Calculated properties

Q: What does phonons alone in PBEsol, at 300 K give for Ti3GeN2 [P63/mmc]?
A: The electron mean free path λ (300 K) is 4.4 nm.

Q: What does phonons alone in r2SCAN, at 300 K give for orthorhombic Ca2Rh2Al [#71]?
A: The electron mean free path λ (300 K) is 11.9 nm and the resistivity due to electron-phonon scattering at 300 K is 12.61 uOhm cm.